Calculated properties

We ran DFT-PBEsol on Li$_{6}$S$_{2}$Se (I4/mmm, tetragonal) and found that its elastic stiffness constant C$_{13}$ is 19.54 GPa, its elastic stiffness constant C$_{33}$ is 79.81 GPa, its elastic stiffness constant C$_{44}$ is 31.91 GPa, its Poisson's ratio from the Hill-averaged bulk and shear moduli is 0.188, its longitudinal sound velocity v$_{l}$ (polycrystalline) is 6.141 km/s and its shear sound speed (polycrystalline) is 3.806 km/s.